[optB88-vdW] cubic BaTiO3, P = 16 GPa (remark: doubtful): hole effective mass m_h* harmonically averaged over directions = 1.058 m₀
[GLLB-SC] CBrAs (R3m): hole effective mass m_h* harmonically averaged over directions = 1.518 m₀